{"compound": "Au-Ag-Zn compound Au2AgZn", "space_group": "No. 123", "method": "DFT-HSE06", "cell volume V (Z = 1) [Å³]": 66.90}
{"compound": "vanadium osmium silicide (V2OsSi)", "space_group": "No. 40", "method": "DFT-r2SCAN", "cell volume V (Z = 4) [Å³]": 205.9, "volume per atom [Å³]": 12.87}
{"compound": "lanthanum zinc iodide (La5ZnI4)", "space_group": "No. 87", "method": "r2SCAN+rVV10", "cell volume V [Å³]": 664.6, "number of atoms in the cell": 20, "volume per atom [Å³]": 33.23}
{"compound": "beta-GeTe", "method": "rev-vdW-DF2", "cell volume V (8 atoms) [Å³]": 214.3}
{"compound": "samarium chromium cobalt silicide (Sm2CrCo3Si4)", "space_group": "No. 115", "method": "DFT-r2SCAN", "cell volume V (Z = 1) [Å³]": 155.1, "volume per atom [Å³]": 15.51}
{"compound": "potassium calcium scandium fluoride (KCaScF6)", "space_group": "No. 174", "method": "PET-MAD-S 1.6 (machine-learned potential)", "cell volume V (9 atoms) [Å³]": 109.5}
{"compound": "GaPd2Cu", "space_group": "Fm-3m", "method": "DFT-r2SCAN", "cell volume V [Å³]": 219.2, "number of atoms in the cell": 16, "volume per atom [Å³]": 13.70}
{"compound": "double perovskite CdBa2TeO6", "method": "MACE-MPA-0 (machine-learned potential)", "cell volume V (40 atoms) [Å³]": 619.4}